DFT results

compound, symmetry, method, remark, result
Co4Ni3Ag, P-4m2, GGA-PBEsol, -, unit cell volume (8 atoms) 89.14 Å³
monoclinic Al2CuPdTa2, No. 12, DFT-LDA, -, volume of the conventional unit cell (12 atoms) 173.2 Å³
tetragonal CrRu5Si4, No. 123, r²SCAN, not the ground state, cell volume 125.7 Å³; number of atoms in the cell 10
trigonal AlAsInP, No. 156, r²SCAN, -, volume of the conventional unit cell (4 atoms) 97.00 Å³; volume per atom 24.25 Å³
TlSbP2Se6, R3, vdW-DF-cx, -, "volume of the conventional unit cell (hexagonal axes, Z = 3) 813.3 Å³; volume per atom 27.11 Å³"
hexagonal magnesium diboride, -, HSE, -, unit cell volume 28.53 Å³; number of formula units Z 1
paolovite (Pd2Sn), -, r²SCAN, -, volume of the unit cell (12 atoms) 201.6 Å³
tetragonal As2Ba2OSr2, No. 139, r2SCAN+rVV10, -, unit cell volume 410.3 Å³; number of formula units Z 2
tetragonal AgGaSe4Sn, No. 82, r²SCAN, -, cell volume V 382.3 Å³; number of formula units Z 2
tetragonal AsBiGa2, No. 122, GGA-PBEsol, -, unit-cell volume 428.4 Å³; number of atoms in the cell 16; volume per atom 26.78 Å³
cubic nickel germanide, No. 198, PET-MAD-S 1.6 (machine-learned potential), -, volume of the unit cell (Z = 4) 103.1 Å³
rhombohedral BaGaNi2, No. 166, r²SCAN, -, unit cell volume (hexagonal axes) 249.4 Å³; number of atoms in the cell 12
Y6WO12, R-3, HSEsol, -, "unit cell volume (hexagonal axes, Z = 3) 747.8 Å³"
monoclinic GeLi2MnO4, No. 7, r²SCAN, -, unit cell volume (Z = 2) 179.2 Å³; volume per atom 11.20 Å³
monoclinic As3BiO6, No. 4, HSE, -, conventional cell volume (20 atoms) 362.0 Å³
tetragonal AgRh5Sn2, No. 141, GGA-PBEsol, -, conventional cell volume 488.6 Å³; number of formula units Z 4; volume per atom 15.27 Å³
CuSe, C2/m, r²SCAN, -, unit-cell volume (Z = 4) 144.2 Å³
tetragonal silver tetraiodomercurate(II), No. 111, PET-OMAD-S (machine-learned potential), -, unit cell volume 255.4 Å³; number of atoms in the cell 7
Ti3Co3GeSi2, P-62m, GGA-PBE, -, unit cell volume 119.7 Å³; number of formula units Z 1; volume per atom 13.30 Å³
orthorhombic CoIrNiSi6, No. 44, MACE-MPA-0 (machine-learned potential), -, conventional cell volume (Z = 2) 251.2 Å³; volume per atom 13.96 Å³
wurtzite CdTe, P63mc, GGA-PBEsol, -, cell volume (4 atoms) 137.5 Å³; volume per atom 34.37 Å³
Ba2Mg2Pd3Ag12, R-3m, r2SCAN-L, -, "unit cell volume (hexagonal axes, 57 atoms) 1175 Å³"
tetragonal Al2O6PbSn, No. 123, GGA-PBE, -, unit-cell volume 107.6 Å³; number of formula units Z 1
tetragonal ordered Hf0.2Zr0.8N, No. 87, r²SCAN, -, volume of the conventional unit cell 239.4 Å³; number of atoms in the cell 20